Computed values

[r2SCAN+SOC] Mg2BaP2 (I4/mmm, No. 139): r²SCAN energy gap with spin-orbit interaction = 1.06 eV